Q: What does r²SCAN give for a Sr$_{3}$TiO$_{5}$(112) slab [I4/mcm] (terminated by half a layer of Sr$_{4}$O$_{2}$ over 2 O, from the bulk band edges)?
A: The surface ionization potential is 2.9 eV.

Task: estimate the r²SCAN result for a Ga$_{4}$Al$_{2}$O$_{9}$(100) slab [C2/m].
Answer: surface ionization potential 7.2 eV

Q: What does r²SCAN give for a Ti$_{2}$Sn$_{3}$O$_{10}$(010) slab [Cmm2]?
A: The surface ionization potential is 7.8 eV.

Task: estimate the r2SCAN+rVV10 result for the (10-11) surface of CaCl2·6H2O [P321] (ending in H over O (out of HO2), H and Cl, from the bulk band edges).
Answer: surface ionization potential 7.4 eV

Q: What does r²SCAN give for a chalcopyrite ZGP(110) slab?
A: The surface ionization potential is 5.5 eV.

Q: What does HSE give for a FeTiTaO$_{6}$(110) slab [P4$_{2}$nm] (terminated by 3 O over Fe$_{2}$Ti$_{2}$Ta$_{2}$O$_{6}$, from the bulk band edges)?
A: The surface ionization potential is 8.4 eV.

Task: estimate the r²SCAN result for the (111) surface of Sr2CaMoO6 [P21/c].
Answer: surface ionization potential 5.5 eV

Task: estimate the GGA-PBEsol result for a KLiZnO$_{2}$(110) slab [C2/m] (slab thickness = 9.4 Å).
Answer: surface ionization potential 3.8 eV

Q: What does HSE give for the (112) surface of Sr3Cu2O5 [Immm] (ending in SrO over Cu, from the bulk band edges)?
A: The surface ionization potential is 4.2 eV.

Task: estimate the r²SCAN result for the (101) surface of La5CuTi2O7S5 [Pnma] (ending in Cu over O, from the bulk band edges).
Answer: surface ionization potential 4.5 eV

Task: estimate the HSE result for the (10-2) surface of BiScS3 [P21/m] (ending in S over ScS, from the bulk band edges).
Answer: surface ionization potential 5.8 eV

Task: estimate the HSE result for a RbAuSe(100) slab [Cmcm] (terminated by RbAuSe over RbAuSe, from the bulk band edges).
Answer: surface ionization potential 4.8 eV

Q: What does r²SCAN give for the (001) surface of Bi4Ta2O11 [P-1] (ending in half a plane of O over O, from the bulk band edges)?
A: The surface ionization potential is 6.9 eV.

Task: estimate the r2SCAN+rVV10 result for a Tl$_{4}$Nb$_{2}$S$_{11}$(001) slab [P$\bar{1}$] (terminated by S over Tl, from the bulk band edges).
Answer: surface ionization potential 5.1 eV

Q: What does r²SCAN give for a Li$_{2}$CeP$_{2}$(10$\bar{1}$1) slab [P$\bar{3}$m1] (terminated by Li over P, from the bulk band edges)?
A: The surface ionization potential is 4.5 eV.

Task: estimate the r2SCAN+U result for the (001) surface of MgCoP4O12 [C2/c] (ending in 2 O over O, from the bulk band edges).
Answer: surface ionization potential 8.7 eV

Task: estimate the r2SCAN+rVV10 result for an In$_{3}$SbS$_{6}$(100) slab [P2$_{1}$/m] (terminated by 2 S over In, from the bulk band edges).
Answer: surface ionization potential 5.7 eV

Task: estimate the r²SCAN result for a Rb$_{2}$PaF$_{7}$(20$\bar{1}$) slab [C2/c] (terminated by half a layer of F over half a layer of F and F, from the bulk band edges).
Answer: surface ionization potential 9.1 eV

Q: What does r²SCAN give for the (100) surface of ZnSc2S4 [Fd-3m] (ending in half a plane of Zn over Sc2S4, from the bulk band edges)?
A: The surface ionization potential is 6.2 eV.

Q: What does HSE give for a zircon-type gadolinium orthovanadate(101) slab (terminated by Gd over 2 O, from the bulk band edges)?
A: The surface ionization potential is 6.6 eV.

Experiment gives AgCl (Fm-3m) a surface ionisation energy of 7.55 eV (UPS).
Task: estimate the r²SCAN result for a silver(I) chloride(11$\bar{2}$0) slab [R3m] (slab thickness = 8.4 Å).
Answer: surface ionization potential 6.8 eV

Q: What does r²SCAN give for a calcium magnesium silicide(100) slab [Pnma] (terminated by Ca over Mg, from the bulk band edges)?
A: The surface ionization potential is 2.0 eV.

Q: What does r²SCAN give for a MnCr$_{2}$Se$_{4}$(20$\bar{1}$) slab [C2/m] (terminated by Se over Cr, Se and Mn, from the bulk band edges)?
A: The surface ionization potential is 5.5 eV.

Task: estimate the HSE result for a ScCrS$_{3}$(0001) slab [R$\bar{3}$] (terminated by Sc over 3 S, from the bulk band edges).
Answer: surface ionization potential 7.8 eV